When silicon(111) covered by cubic carbon(111) is calculated with r²SCAN+rVV10 with HSE06 band edges, the E_c(C) - E_c(Si) is 3.25 eV. Experiment gives C on Si a Schottky barrier for electrons of 0.55 eV (lightly doped n-type, diode saturation current).